Simulation summary

PET-OMAD-S (machine-learned potential) predicts that TaAu (space group Pm-3m) has a unit cell volume (Z = 1) of 34.66 Å³.
PET-OMat-S (machine-learned potential) gives Ba6MgCu (space group I4/mmm) a unit cell volume (Z = 2) of 799.2 Å³ and a volume per atom of 49.95 Å³.